- Li₂InAlS₄ in I-42m, no. 121: r2SCAN50 unit cell volume 329.0 Å³, number of atoms in the cell 16, volume per atom 20.57 Å³
- NaTiS₂ in P-3m1, no. 164: r2SCAN-L unit cell volume (Z = 1) 71.57 Å³, volume per atom 17.89 Å³
- Sc2CoSiGe in C2/m: r2SCAN+rVV10 cell volume V (20 atoms) 324.2 Å³
- LaBiO₂Te in I4₁/amd, no. 141: r2SCAN+rVV10 conventional cell volume (40 atoms) 840.8 Å³